Computed values

## Cs2AgScCl6 (space group Fm-3m)
r²SCAN + spin-orbit coupling results
r2SCAN gap with the coupling: 3.56 eV

## monoclinic CsVOCl4 (space group C2)
r²SCAN + spin-orbit coupling results
r2SCAN gap with the coupling: 1.46 eV

## RbNbOCl4 (space group C2)
r²SCAN + spin-orbit coupling results
r2SCAN gap with the coupling: 2.85 eV

## RbTlCl3 (space group R-3)
r²SCAN + spin-orbit coupling results
r2SCAN gap with the coupling: 1.70 eV

## monoclinic CsNa(ClO3)2 (space group C2/c)
r²SCAN + spin-orbit coupling results
r2SCAN gap with the coupling: 5.81 eV

## K5TaO5 (space group C2/c)
r²SCAN + spin-orbit coupling results
r2SCAN gap with the coupling: 3.18 eV

## BaSr4H10 (space group R-3m)
r²SCAN + spin-orbit coupling results
r2SCAN gap with the coupling: 1.21 eV

## tetragonal BaLa2Se4 (space group I-42d)
r²SCAN + spin-orbit coupling results
r2SCAN gap with the coupling: 2.07 eV

## triclinic CeZr7O16 (space group P1)
r²SCAN + spin-orbit coupling results
r2SCAN gap with the coupling: 2.23 eV